DFT results

According to DFT-LDA, TlGaS2 in P-6m2 has a unit cell volume of 186.6 Å³ and a number of formula units Z of 2.
At the r²SCAN level, PdPtIn2 in Fm-3m shows a unit cell volume (16 atoms) of 280.7 Å³ and a volume per atom of 17.55 Å³.
According to MACE-MPA-0 (machine-learned potential), ordered MgS0.25Se0.25Te0.5 in Pm has a unit cell volume (8 atoms) of 237.7 Å³.
At the GGA-PBE level, cubic antiperovskite Ca3NSb shows a unit cell volume (Z = 1) of 115.8 Å³.